GGA-PBEsol predicts that MgBe$_{3}$O$_{4}$ [Cm, monoclinic] has a calculated E$_{gap}$ of 5.50 eV.

r²SCAN+U gives Mn$_{3}$FeCr$_{8}$O$_{16}$ [Cm, monoclinic] a number of 3d electrons per manganese atom in filled states of 5.2, a normalized first moment of the occupied Mn 3d projected density of states about the VBM of -2.87 eV, a number of 3d electrons per iron atom in filled states of 6.2, a normalized first moment of the occupied Fe 3d projected density of states about the VBM of -3.55 eV, a number of 3d electrons per chromium atom in filled states of 4.1 and a normalized first moment of the occupied Cr 3d projected density of states about the VBM of -2.89 eV.

r²SCAN+rVV10 predicts that C$_{10}$H$_{14}$N$_{3}$NaO$_{5}$S [P$\bar{1}$, triclinic] has a stiffness coefficient c$_{24}$ of -1.8 GPa, a stiffness coefficient c$_{25}$ of -0.4 GPa, a stiffness coefficient c$_{26}$ of -0.6 GPa, a stiffness coefficient c$_{34}$ of -12.6 GPa, a stiffness coefficient c$_{35}$ of -18.7 GPa and a stiffness coefficient c$_{36}$ of 6.0 GPa.

r²SCAN+rVV10 gives the AgCd$_{2}$InSe$_{4}$ (1 1 0) surface [I$\bar{4}$2m, tetragonal] a γ$_{surf}$ of 0.47 J/m2.

r²SCAN+U predicts that CsCr$_{2}$TiO$_{8}$ [C2/m, monoclinic] has a transport spin polarization of 100 %.

r²SCAN predicts that Ce$_{5}$P$_{4}$S [Immm, orthorhombic] has a volume of 25.9 A^3/atom.

r²SCAN+U predicts that MgMnF$_{4}$ [Cm, monoclinic] has an average Bader volume per Mg atom of 4.7 Å^3, an average Bader volume per Mn atom of 10.1 Å^3 and an average Bader volume per F atom of 13.4 Å^3.

r²SCAN predicts that ZrMo$_{2}$B$_{4}$ [Immm, orthorhombic] has an average Bader volume per Zr atom of 10.9 Å^3, an average Bader volume per Mo atom of 13.1 Å^3 and an average Bader volume per B atom of 8.7 Å^3.

r²SCAN gives InAuTi$_4$N$_2$ [P$\bar{6}$m2] an enthalpy of formation of -1.22 eV per atom.

linear response in r²SCAN predicts that V$_{4}$CP$_{3}$ [P6$_{3}$/mmc, hexagonal] (spin-orbit: if heavy) has an electron-phonon coupling parameter λ$_{el}$-ph of 0.25.

PET-MAD-S 1.6 (machine-learned potential) predicts that MgCd$_{3}$Zn$_{2}$O$_{6}$ [P3m1, trigonal] has a volume of 13.9 A^3/atom.

r²SCAN predicts that Rb$_{2}$NaReO$_{4}$ [I$\bar{4}$, tetragonal] has a Re–O nearest-neighbor distance of 1.82 Å, a Na–O nearest-neighbor distance of 2.33 Å and a Rb–O nearest-neighbor distance of 2.82 Å.

r²SCAN predicts that SrMgAl [C2/m] has a real part of the relative permittivity at 633 nm of -7.6 and an imaginary part of the dielectric constant at a wavelength of 633 nm of 19.

r²SCAN+rVV10 predicts that neutral V$_\text{Pb}$ in Pb$_{3}$SnTe$_{4}$ [P4/mmm, tetragonal] (2h position, fractional coordinates 0.5, 0.5, 0.25, under lead-rich conditions) has a formation energy before geometry optimization of 1.25 eV and a Δμ$_{tot}$ of 0.0 μB.

r²SCAN gives YRhIrB$_{2}$ [I$\bar{4}$m2, tetragonal] a calculated E$_{gap}$ of 0.00 eV.

r²SCAN+rVV10 predicts that ordered Ba$_{0.25}$Ca$_{0.75}$Te [P6$_{3}$/mmc, hexagonal] has an E above hull of 31 meV/atom, an E$_{coh}$ of 4.30 eV per atom, a calculated density of 4.63 g/cc and a SOC-corrected formation energy of -1.934 eV per atom.